DFT results

Ti4Pt4Sn3Pb (space group P-43m)
functional: MACE-MPA-0 (machine-learned potential)
volume of the conventional unit cell: 244.8 Å³
number of formula units Z: 1